LaAg2In (Fm-3m) by HSE06 hybrid DFT -> unit cell volume 377.0 Å³, number of formula units Z 4
tetragonal Ag5FI4 (I4/mmm, no. 139) by r2SCAN meta-GGA -> conventional cell volume 555.5 Å³, number of atoms in the cell 20, volume per atom 27.78 Å³
tetragonal CoMn3 (I4/mmm, no. 139) by PET-OMat-S (machine-learned potential) -> unit cell volume 178.0 Å³, number of formula units Z 4
orthorhombic ScSI (Pmmn, no. 59) by B3LYP (remark: it relaxed far from the starting structure) -> unit cell volume (6 atoms) 292.7 Å³, volume per atom 48.78 Å³
tetragonal Ga7PdCe2 (P4mm, no. 99) by r2SCAN meta-GGA -> volume of the unit cell 197.6 Å³, number of atoms in the cell 10
tetragonal CoTa2 (I4/mcm, no. 140) by PET-OMat-S (machine-learned potential) -> unit cell volume (Z = 4) 186.5 Å³
cubic Ni3MgB (Pm-3m, no. 221) by DFT (PBEsol) -> volume of the unit cell 55.71 Å³, number of atoms in the cell 5
tetragonal PdIr5 (P4/mmm, no. 123) by DFT-LDA -> volume of the unit cell (Z = 1) 84.11 Å³
monoclinic Sn2Na6S7 (C2/c, no. 15) by r2SCAN meta-GGA -> unit cell volume 1480 Å³, number of formula units Z 4
Hf2CS MAX phase by OFR2 -> unit cell volume 116.8 Å³, number of formula units Z 2, volume per atom 14.60 Å³
Hf2SnC MAX phase (P63/mmc) by r²SCAN+rVV10 -> unit cell volume 137.2 Å³, number of formula units Z 2, volume per atom 17.15 Å³
monoclinic Ca4H6BrCl (C2/m, no. 12) by DFT (PBEsol) -> cell volume V (Z = 2) 335.3 Å³
rhombohedral Sb2AsTe (R-3m, no. 166) by r²SCAN+rVV10 -> volume of the unit cell (hexagonal axes, Z = 3) 328.1 Å³
trigonal TiO2 (P3121, no. 152) by DFT (PBE) -> volume of the unit cell 180.8 Å³, number of formula units Z 3, volume per atom 20.09 Å³
L21 Ni2MgSb by SevenNet-0 (machine-learned potential) -> cell volume V (16 atoms) 233.2 Å³
tetragonal MgAg2AsSe4 (I-4, no. 82) by r²SCAN+rVV10 -> cell volume V 419.2 Å³, number of formula units Z 2